Computed values

Crystal	Space group	Functional	Remark	Result
Cs3VTe4	Cmc21	r2SCAN+rVV10	-	lattice thermal conductivity along the a axis at room temperature from the Boltzmann transport equation with r2SCAN 0.19 W m⁻¹ K⁻¹; lattice thermal conductivity along the b axis at room temperature (BTE, r2SCAN) 0.20 W m⁻¹ K⁻¹; κL,c(300 K) from DFT (r2SCAN) + phonon BTE 0.24 W m⁻¹ K⁻¹; mean free path above which phonons carry half of the heat at room temperature (Boltzmann transport, r²SCAN) 2.6 nm; Tr(κL)/3 of the isotopically pure material at room temperature (BTE, r2SCAN functional) 0.21 W m⁻¹ K⁻¹; four-phonon scattering fraction for heat-carrying modes at room temperature from the Boltzmann transport equation with r2SCAN 22.8 %
monoclinic CuHg2InSe4	Cm	r2SCAN+rVV10	without scattering by electrons	lattice thermal conductivity along the a axis at room temperature from the Boltzmann transport equation with r2SCAN 0.51 W m⁻¹ K⁻¹; lattice thermal conductivity along the b axis at room temperature (BTE, r2SCAN) 0.80 W m⁻¹ K⁻¹; κL,c(300 K) from DFT (r2SCAN) + phonon BTE 0.61 W m⁻¹ K⁻¹; Tr(κL)/3 of the isotopically pure material at room temperature (BTE, r2SCAN functional) 0.62 W m⁻¹ K⁻¹; r2SCAN-BTE phonon thermal conductivity at room temperature, maximised over all directions 0.80 W m⁻¹ K⁻¹
monoclinic Cd2Si2AsP3	C2	r2SCAN meta-GGA	-	lattice thermal conductivity along the a axis at room temperature from the Boltzmann transport equation with r2SCAN 9.83 W m⁻¹ K⁻¹; lattice thermal conductivity along the b axis at room temperature (BTE, r2SCAN) 9.97 W m⁻¹ K⁻¹; κL,c(300 K) from DFT (r2SCAN) + phonon BTE 10.44 W m⁻¹ K⁻¹; mean free path above which phonons carry half of the heat at room temperature (Boltzmann transport, r²SCAN) 363.2 nm; Tr(κL)/3 of the isotopically pure material at room temperature (BTE, r2SCAN functional) 10.20 W m⁻¹ K⁻¹; four-phonon scattering fraction for heat-carrying modes at room temperature from the Boltzmann transport equation with r2SCAN 9.7 %
Mg2ZnSe2S	Cmc21	r2SCAN meta-GGA	-	lattice thermal conductivity along the a axis at room temperature from the Boltzmann transport equation with r2SCAN 9.84 W m⁻¹ K⁻¹; lattice thermal conductivity along the b axis at room temperature (BTE, r2SCAN) 10.83 W m⁻¹ K⁻¹; κL,c(300 K) from DFT (r2SCAN) + phonon BTE 11.17 W m⁻¹ K⁻¹; mean free path above which phonons carry half of the heat at room temperature (Boltzmann transport, r²SCAN) 143.5 nm; Tr(κL)/3 of the isotopically pure material at room temperature (BTE, r2SCAN functional) 11.03 W m⁻¹ K⁻¹; four-phonon scattering fraction for heat-carrying modes at room temperature from the Boltzmann transport equation with r2SCAN 10.8 %
Mg2CdTeS2	Cmc21	r2SCAN+rVV10	-	lattice thermal conductivity along the a axis at room temperature from the Boltzmann transport equation with r2SCAN 5.18 W m⁻¹ K⁻¹; lattice thermal conductivity along the b axis at room temperature (BTE, r2SCAN) 5.32 W m⁻¹ K⁻¹; κL,c(300 K) from DFT (r2SCAN) + phonon BTE 6.62 W m⁻¹ K⁻¹; mean free path above which phonons carry half of the heat at room temperature (Boltzmann transport, r²SCAN) 142.1 nm; Tr(κL)/3 of the isotopically pure material at room temperature (BTE, r2SCAN functional) 5.84 W m⁻¹ K⁻¹; four-phonon scattering fraction for heat-carrying modes at room temperature from the Boltzmann transport equation with r2SCAN 14.7 %
tetragonal Al2BiSb	I-42d	r2SCAN+rVV10	-	lattice thermal conductivity along the a axis at room temperature from the Boltzmann transport equation with r2SCAN 18.95 W m⁻¹ K⁻¹; lattice thermal conductivity along the b axis at room temperature (BTE, r2SCAN) 18.95 W m⁻¹ K⁻¹; κL,c(300 K) from DFT (r2SCAN) + phonon BTE 16.86 W m⁻¹ K⁻¹; mean free path above which phonons carry half of the heat at room temperature (Boltzmann transport, r²SCAN) 321.9 nm; Tr(κL)/3 of the isotopically pure material at room temperature (BTE, r2SCAN functional) 18.35 W m⁻¹ K⁻¹; four-phonon scattering fraction for heat-carrying modes at room temperature from the Boltzmann transport equation with r2SCAN 15.0 %
monoclinic CaIn2F8	C2/m	r2SCAN meta-GGA	-	lattice thermal conductivity along the a axis at room temperature from the Boltzmann transport equation with r2SCAN 2.66 W m⁻¹ K⁻¹; lattice thermal conductivity along the b axis at room temperature (BTE, r2SCAN) 2.51 W m⁻¹ K⁻¹; κL,c(300 K) from DFT (r2SCAN) + phonon BTE 1.96 W m⁻¹ K⁻¹; mean free path above which phonons carry half of the heat at room temperature (Boltzmann transport, r²SCAN) 8.6 nm; Tr(κL)/3 of the isotopically pure material at room temperature (BTE, r2SCAN functional) 2.31 W m⁻¹ K⁻¹; four-phonon scattering fraction for heat-carrying modes at room temperature from the Boltzmann transport equation with r2SCAN 24.4 %
hexagonal Zr2N2Po	P63/mmc	r2SCAN meta-GGA	without scattering by electrons; metallic, and in good metals electrons carry most of the heat; the lattice part leaves out scattering by electrons, so may be too high	lattice thermal conductivity along the a axis at room temperature from the Boltzmann transport equation with r2SCAN 14.06 W m⁻¹ K⁻¹; lattice thermal conductivity along the b axis at room temperature (BTE, r2SCAN) 14.06 W m⁻¹ K⁻¹; κL,c(300 K) from DFT (r2SCAN) + phonon BTE 5.80 W m⁻¹ K⁻¹; Tr(κL)/3 of the isotopically pure material at room temperature (BTE, r2SCAN functional) 11.48 W m⁻¹ K⁻¹; r2SCAN-BTE phonon thermal conductivity at room temperature, maximised over all directions 14.06 W m⁻¹ K⁻¹
trigonal ZnHfN2	P3m1	r2SCAN meta-GGA	-	lattice thermal conductivity along the a axis at room temperature from the Boltzmann transport equation with r2SCAN 9.53 W m⁻¹ K⁻¹; lattice thermal conductivity along the b axis at room temperature (BTE, r2SCAN) 9.53 W m⁻¹ K⁻¹; κL,c(300 K) from DFT (r2SCAN) + phonon BTE 7.36 W m⁻¹ K⁻¹; mean free path above which phonons carry half of the heat at room temperature (Boltzmann transport, r²SCAN) 35.6 nm; Tr(κL)/3 of the isotopically pure material at room temperature (BTE, r2SCAN functional) 8.92 W m⁻¹ K⁻¹; four-phonon scattering fraction for heat-carrying modes at room temperature from the Boltzmann transport equation with r2SCAN 9.0 %
Cd3MnTe4	Pmm2	r2SCAN+rVV10	without scattering by spins	lattice thermal conductivity along the a axis at room temperature from the Boltzmann transport equation with r2SCAN 4.20 W m⁻¹ K⁻¹; lattice thermal conductivity along the b axis at room temperature (BTE, r2SCAN) 3.46 W m⁻¹ K⁻¹; κL,c(300 K) from DFT (r2SCAN) + phonon BTE 3.49 W m⁻¹ K⁻¹; Tr(κL)/3 of the isotopically pure material at room temperature (BTE, r2SCAN functional) 3.76 W m⁻¹ K⁻¹; r2SCAN-BTE phonon thermal conductivity at room temperature, maximised over all directions 4.20 W m⁻¹ K⁻¹
orthorhombic Al4SiC4	Pnma	r2SCAN meta-GGA	-	lattice thermal conductivity along the a axis at room temperature from the Boltzmann transport equation with r2SCAN 18.28 W m⁻¹ K⁻¹; lattice thermal conductivity along the b axis at room temperature (BTE, r2SCAN) 20.40 W m⁻¹ K⁻¹; κL,c(300 K) from DFT (r2SCAN) + phonon BTE 16.13 W m⁻¹ K⁻¹; mean free path above which phonons carry half of the heat at room temperature (Boltzmann transport, r²SCAN) 73.1 nm; Tr(κL)/3 of the isotopically pure material at room temperature (BTE, r2SCAN functional) 18.39 W m⁻¹ K⁻¹; four-phonon scattering fraction for heat-carrying modes at room temperature from the Boltzmann transport equation with r2SCAN 4.8 %
orthorhombic MgCo2O4	Pnma	r2SCAN meta-GGA	-	lattice thermal conductivity along the a axis at room temperature from the Boltzmann transport equation with r2SCAN 6.50 W m⁻¹ K⁻¹; lattice thermal conductivity along the b axis at room temperature (BTE, r2SCAN) 25.90 W m⁻¹ K⁻¹; κL,c(300 K) from DFT (r2SCAN) + phonon BTE 9.61 W m⁻¹ K⁻¹; mean free path above which phonons carry half of the heat at room temperature (Boltzmann transport, r²SCAN) 22.5 nm; Tr(κL)/3 of the isotopically pure material at room temperature (BTE, r2SCAN functional) 14.22 W m⁻¹ K⁻¹; four-phonon scattering fraction for heat-carrying modes at room temperature from the Boltzmann transport equation with r2SCAN 9.7 %